Simulation summary

## Ti3InB4 (Pmmm)
MACE-MPA-0 (machine-learned potential) results
volume of the conventional unit cell: 87.90 Å³
number of formula units Z: 1
volume per atom: 10.99 Å³

## intermetallic Ag9Al5In (R3)
PET-OMAD-S (machine-learned potential) results
volume of the conventional unit cell (hexagonal axes, 45 atoms): 815.9 Å³
volume per atom: 18.13 Å³